Simulation summary

compound, symmetry, method, result
RbAg2CuBr4, Pmn21, r²SCAN+rVV10, field gradient Vzz (Rb) -1.60 ×10²¹ V/m²; field gradient's asymmetry (Rb) 0.73; quadrupole coupling size (Rb) 5.17 MHz; highest NQR line (Rb) 2.81 MHz; field gradient Vzz (Ag) 9.29 ×10²¹ V/m²; field gradient's asymmetry (Ag) 0.16
Li2CeO3, Cmmm, DFT-r2SCAN, field gradient Vzz (Li) 0.172 ×10²¹ V/m²; field gradient's asymmetry (Li) 0.90; quadrupole coupling size (Li) 0.167 MHz; highest NQR line (Li) 0.094 MHz; field gradient Vzz (Ce) -20.0 ×10²¹ V/m²; field gradient's asymmetry (Ce) 0.93
Ba2SnAs2, P4/mbm, r²SCAN+rVV10, field gradient Vzz (As) -23.5 ×10²¹ V/m²; field gradient's asymmetry (As) 0.80; quadrupole coupling size (As) 176 MHz; highest NQR line (As) 97.2 MHz
RuSi, Immm, DFT-r2SCAN, field gradient Vzz (Ru) -9.75 ×10²¹ V/m²; field gradient's asymmetry (Ru) 0.52; quadrupole coupling size (Ru) 108 MHz; highest NQR line (Ru) 31.0 MHz; field gradient Vzz (Si) -4.69 ×10²¹ V/m²; field gradient's asymmetry (Si) 0.21
MnCo5, P-62m, DFT-r2SCAN, field gradient Vzz (Mn) -0.78 ×10²¹ V/m²; field gradient's asymmetry (Mn) 0.00; quadrupole coupling size (Mn) 6.25 MHz; highest NQR line (Mn) 1.87 MHz
CaPd5P, P4/mmm, DFT-r2SCAN, field gradient Vzz (Ca) -0.69 ×10²¹ V/m²; field gradient's asymmetry (Ca) 0.00; quadrupole coupling size (Ca) 0.682 MHz; highest NQR line (Ca) 0.146 MHz; field gradient Vzz (P) 0.45 ×10²¹ V/m²; field gradient's asymmetry (P) 0.00
KLiSiP2, C2/m, DFT-r2SCAN, field gradient Vzz (K) 2.72 ×10²¹ V/m²; field gradient's asymmetry (K) 0.66; quadrupole coupling size (K) 3.96 MHz; highest NQR line (K) 2.12 MHz; field gradient Vzz (Li) -0.083 ×10²¹ V/m²; field gradient's asymmetry (Li) 0.08
Ti2Se3, R-3c, DFT-r2SCAN, field gradient Vzz (Ti) -1.43 ×10²¹ V/m²; field gradient's asymmetry (Ti) 0.00; quadrupole coupling size (Ti) 8.57 MHz; highest NQR line (Ti) 1.84 MHz; field gradient Vzz (Se) -5.12 ×10²¹ V/m²; field gradient's asymmetry (Se) 0.06
CaNb10O18, Pc, DFT-r2SCAN, field gradient Vzz (Ca) -2.46 ×10²¹ V/m²; field gradient's asymmetry (Ca) 0.35; quadrupole coupling size (Ca) 2.43 MHz; highest NQR line (Ca) 0.514 MHz
V4Mn3Ga, Pmmm, DFT-r2SCAN, field gradient Vzz (Ga) -2.15 ×10²¹ V/m²; field gradient's asymmetry (Ga) 0.75; quadrupole coupling size (Ga) 8.88 MHz; highest NQR line (Ga) 4.83 MHz
ZnSbF5, C2/c, DFT-r2SCAN, field gradient Vzz (Zn) 8.03 ×10²¹ V/m²; field gradient's asymmetry (Zn) 0.43; quadrupole coupling size (Zn) 23.7 MHz; highest NQR line (Zn) 6.87 MHz; field gradient Vzz (Sb) -25.1 ×10²¹ V/m²; field gradient's asymmetry (Sb) 0.54
Ni2(SeO3)F2, Pnma, r²SCAN+U, field gradient Vzz (Ni) -1.95 ×10²¹ V/m²; field gradient's asymmetry (Ni) 0.26; quadrupole coupling size (Ni) 7.63 MHz; highest NQR line (Ni) 3.86 MHz; field gradient Vzz (Se) -37.0 ×10²¹ V/m²; field gradient's asymmetry (Se) 0.05
Ra6PuO8, Fm-3m, r²SCAN+U, field gradient Vzz (Ra) 36.8 ×10²¹ V/m²; field gradient's asymmetry (Ra) 0.73
YPdAuSi2, I-4m2, DFT-r2SCAN, field gradient Vzz (Si) 0.59 ×10²¹ V/m²
Sr4As2Te, Fd-3m, r²SCAN+rVV10, field gradient Vzz (Sr) -2.23 ×10²¹ V/m²; field gradient's asymmetry (Sr) 0.00; quadrupole coupling size (Sr) 16.5 MHz; highest NQR line (Sr) 2.74 MHz; field gradient Vzz (As) -4.11 ×10²¹ V/m²; field gradient's asymmetry (As) 0.00
C15 Laves phase GdRu2, Fd-3m, DFT-r2SCAN, field gradient Vzz (Gd) 0.00 ×10²¹ V/m²; field gradient Vzz (Ru) -5.46 ×10²¹ V/m²; field gradient's asymmetry (Ru) 0.00; quadrupole coupling size (Ru) 60.7 MHz; highest NQR line (Ru) 18.2 MHz